DFT results

## tetragonal Ni6TiSb (P4/mmm, #123)
SG4 results
near-Fermi-level density of states (DOS, window half-width ≈ 0.2 eV): 0.521 states/eV per atom

## monoclinic ordered K0.5Rb2.5AuBr2 (C2/m, #12)
r2SCAN meta-GGA results
formation enthalpy: -1.5 eV atom⁻¹